Formula & Space group & Case & Method & Remark & Result \\
\hline
Ca2ZnSbN & P4/mmm & holes & HSE06 + spin-orbit coupling & - & Seebeck coefficient at 900 K and a carrier concentration of 1e+18 cm⁻³ 24 μV K⁻¹; Seebeck coefficient at 900 K and a carrier concentration of 1e+19 cm⁻³ 25 μV K⁻¹; Seebeck coefficient at 900 K and a carrier concentration of 1e+20 cm⁻³ 31 μV K⁻¹; Seebeck coefficient at 900 K and a carrier concentration of 1e+21 cm⁻³ 42 μV K⁻¹ \\
Nb$_2$O$_7$Sn$_2$ & C2/m & CB electrons & HSE06 + spin-orbit coupling & - & Seebeck coefficient at 900 K and a carrier concentration of 1e+18 cm⁻³ -783 μV K⁻¹; Seebeck coefficient at 900 K and a carrier concentration of 1e+19 cm⁻³ -585 μV K⁻¹; Seebeck coefficient at 900 K and a carrier concentration of 1e+20 cm⁻³ -388 μV K⁻¹; Seebeck coefficient at 900 K and a carrier concentration of 1e+21 cm⁻³ -201 μV K⁻¹ \\
CuPSr & P6$_3$/mmc & holes & HSE06 + spin-orbit coupling & - & Seebeck coefficient at 900 K and a carrier concentration of 1e+18 cm⁻³ 111 μV K⁻¹; Seebeck coefficient at 900 K and a carrier concentration of 1e+19 cm⁻³ 186 μV K⁻¹; Seebeck coefficient at 900 K and a carrier concentration of 1e+20 cm⁻³ 167 μV K⁻¹ \\
Ag2ZnGeTe4 & I-4 & electrons & r2SCAN + spin-orbit coupling & The undoped crystal's own electrons and holes change the coefficient by 10 μV/K or more up to 10¹⁸ per cm³ at 600 K and up to 10¹⁹ at 900 K, and the second set's often at heavier doping and lower temperature too. Those values hang on the gap, and on giving electrons and holes the same relaxation time. r2SCAN usually makes a gap too narrow. HSE06 gives these bands a gap of 0.72 eV & Seebeck coefficient at 900 K and a carrier concentration of 1e+18 cm⁻³ -57 μV K⁻¹; Seebeck coefficient at 900 K and a carrier concentration of 1e+19 cm⁻³ -195 μV K⁻¹; Seebeck coefficient at 900 K and a carrier concentration of 1e+20 cm⁻³ -192 μV K⁻¹; Seebeck coefficient at 900 K and a carrier concentration of 1e+21 cm⁻³ -76 μV K⁻¹ \\
Cu3P & P63cm & holes & r2SCAN + spin-orbit coupling & The undoped crystal's own electrons and holes change the coefficient by 10 μV/K or more up to 10²¹ per cm³ at 300 K, up to 10²¹ at 600 K and up to 10²¹ at 900 K, and the second set's often at heavier doping and lower temperature too. Those values hang on the overlap, and on giving electrons and holes the same relaxation time. r2SCAN can close a real gap & Seebeck coefficient at 900 K and a carrier concentration of 1e+18 cm⁻³ 33 μV K⁻¹; Seebeck coefficient at 900 K and a carrier concentration of 1e+19 cm⁻³ 33 μV K⁻¹; Seebeck coefficient at 900 K and a carrier concentration of 1e+20 cm⁻³ 37 μV K⁻¹; Seebeck coefficient at 900 K and a carrier concentration of 1e+21 cm⁻³ 49 μV K⁻¹ \\
B$_4$Ga$_3$LaO$_{12}$ & R32 & holes & r2SCAN + spin-orbit coupling & The holes are so heavy that they may hop rather than move in bands, which the calculation assumes & Seebeck coefficient at 900 K and a carrier concentration of 1e+18 cm⁻³ 805 μV K⁻¹; Seebeck coefficient at 900 K and a carrier concentration of 1e+19 cm⁻³ 607 μV K⁻¹; Seebeck coefficient at 900 K and a carrier concentration of 1e+20 cm⁻³ 408 μV K⁻¹; Seebeck coefficient at 900 K and a carrier concentration of 1e+21 cm⁻³ 205 μV K⁻¹ \\
Bi2MoO6 & Pca21 & electrons & HSE06 + spin-orbit coupling & - & Seebeck coefficient at 900 K and a carrier concentration of 1e+18 cm⁻³ -722 μV K⁻¹; Seebeck coefficient at 900 K and a carrier concentration of 1e+19 cm⁻³ -524 μV K⁻¹; Seebeck coefficient at 900 K and a carrier concentration of 1e+20 cm⁻³ -327 μV K⁻¹; Seebeck coefficient at 900 K and a carrier concentration of 1e+21 cm⁻³ -138 μV K⁻¹ \\
Ca$_6$O$_{17}$P$_4$Sr & R$\bar{3}$m & holes & HSE06 + spin-orbit coupling & The holes are so heavy that they may hop rather than move in bands, which the calculation assumes & Seebeck coefficient at 900 K and a carrier concentration of 1e+18 cm⁻³ 816 μV K⁻¹; Seebeck coefficient at 900 K and a carrier concentration of 1e+19 cm⁻³ 618 μV K⁻¹; Seebeck coefficient at 900 K and a carrier concentration of 1e+20 cm⁻³ 419 μV K⁻¹; Seebeck coefficient at 900 K and a carrier concentration of 1e+21 cm⁻³ 214 μV K⁻¹ \\
Ag$_2$BaCaP$_2$ & P$\bar{3}$m1 & holes & HSE06 + spin-orbit coupling & - & Seebeck coefficient at 900 K and a carrier concentration of 1e+18 cm⁻³ 221 μV K⁻¹; Seebeck coefficient at 900 K and a carrier concentration of 1e+19 cm⁻³ 306 μV K⁻¹; Seebeck coefficient at 900 K and a carrier concentration of 1e+20 cm⁻³ 155 μV K⁻¹ \\
CsC4O3N2H4I & P-1 & electrons & HSE06 + spin-orbit coupling & The electrons are so heavy that they may hop rather than move in bands, which the calculation assumes & Seebeck coefficient at 900 K and a carrier concentration of 1e+18 cm⁻³ -751 μV K⁻¹; Seebeck coefficient at 900 K and a carrier concentration of 1e+19 cm⁻³ -553 μV K⁻¹; Seebeck coefficient at 900 K and a carrier concentration of 1e+20 cm⁻³ -354 μV K⁻¹; Seebeck coefficient at 900 K and a carrier concentration of 1e+21 cm⁻³ -149 μV K⁻¹ \\
HoIrSi$_3$ & I4mm & CB electrons & r2SCAN + spin-orbit coupling & The undoped crystal's own electrons and holes change the coefficient by 10 μV/K or more up to 10²¹ per cm³ at 300 K, up to 10²¹ at 600 K and up to 10²¹ at 900 K, and the second set's often at heavier doping and lower temperature too. Those values, of which some even have their sign reversed, hang on the overlap, and on giving electrons and holes the same relaxation time. In the DFT code and without spin-orbit coupling, HSE06 gives these bands no gap & Seebeck coefficient at 900 K and a carrier concentration of 1e+18 cm⁻³ 4 μV K⁻¹; Seebeck coefficient at 900 K and a carrier concentration of 1e+19 cm⁻³ 4 μV K⁻¹; Seebeck coefficient at 900 K and a carrier concentration of 1e+20 cm⁻³ 4 μV K⁻¹; Seebeck coefficient at 900 K and a carrier concentration of 1e+21 cm⁻³ 3 μV K⁻¹ \\
tetragonal ZrOS & P4/nmm & electrons & HSE06 + spin-orbit coupling & - & Seebeck coefficient at 900 K and a carrier concentration of 1e+18 cm⁻³ -527 μV K⁻¹; Seebeck coefficient at 900 K and a carrier concentration of 1e+19 cm⁻³ -330 μV K⁻¹; Seebeck coefficient at 900 K and a carrier concentration of 1e+20 cm⁻³ -149 μV K⁻¹ \\
Ca$_2$GeN$_4$Si & I$\bar{4}$ & CB electrons & HSE06 + spin-orbit coupling & - & Seebeck coefficient at 900 K and a carrier concentration of 1e+18 cm⁻³ -546 μV K⁻¹; Seebeck coefficient at 900 K and a carrier concentration of 1e+19 cm⁻³ -353 μV K⁻¹; Seebeck coefficient at 900 K and a carrier concentration of 1e+20 cm⁻³ -195 μV K⁻¹; Seebeck coefficient at 900 K and a carrier concentration of 1e+21 cm⁻³ -134 μV K⁻¹ \\
tetragonal BaO$_4$W & - & holes & HSE06 + spin-orbit coupling & - & Seebeck coefficient at 900 K and a carrier concentration of 1e+18 cm⁻³ 864 μV K⁻¹; Seebeck coefficient at 900 K and a carrier concentration of 1e+19 cm⁻³ 666 μV K⁻¹; Seebeck coefficient at 900 K and a carrier concentration of 1e+20 cm⁻³ 467 μV K⁻¹; Seebeck coefficient at 900 K and a carrier concentration of 1e+21 cm⁻³ 270 μV K⁻¹ \\
orthorhombic N$_5$Ta$_3$ & - & CB electrons & r2SCAN + spin-orbit coupling & - & Seebeck coefficient at 900 K and a carrier concentration of 1e+18 cm⁻³ -643 μV K⁻¹; Seebeck coefficient at 900 K and a carrier concentration of 1e+19 cm⁻³ -446 μV K⁻¹; Seebeck coefficient at 900 K and a carrier concentration of 1e+20 cm⁻³ -255 μV K⁻¹; Seebeck coefficient at 900 K and a carrier concentration of 1e+21 cm⁻³ -111 μV K⁻¹ \\
AsBiSe$_3$ & R3m & CB electrons & r2SCAN + spin-orbit coupling & The undoped crystal's own electrons and holes change the coefficient by 10 μV/K or more up to 10¹⁸ per cm³ at 600 K and up to 10¹⁹ at 900 K, and the second set's often at heavier doping and lower temperature too. Those values hang on the gap, and on giving electrons and holes the same relaxation time. r2SCAN usually makes a gap too narrow. HSE06 gives these bands a gap of 0.46 eV & Seebeck coefficient at 900 K and a carrier concentration of 1e+18 cm⁻³ -60 μV K⁻¹; Seebeck coefficient at 900 K and a carrier concentration of 1e+19 cm⁻³ -167 μV K⁻¹; Seebeck coefficient at 900 K and a carrier concentration of 1e+20 cm⁻³ -168 μV K⁻¹ \\